DFT results

Q: What does r²SCAN with HSE06 band edges give for C on P's site in NaZnP (space group P4/nmm) (in the growth that favours it most)?
A: The formation energy with Fermi level at valence band top (charge +1) is 3.29 eV, the formation energy with Fermi level at valence band top (charge 0) is 2.97 eV and the formation energy with Fermi level at valence band top (charge -1) is 3.38 eV.

Q: What does r2SCAN meta-GGA give for tetragonal FeMoTi$_2$ (space group P4/mmm)?
A: The quadrupole coupling size (Mo) is 0.841 MHz, the highest NQR line (Mo) is 0.252 MHz, the field gradient Vzz (Fe) is -1.82 ×10²¹ V/m² and the field gradient's asymmetry (Fe) is 0.00.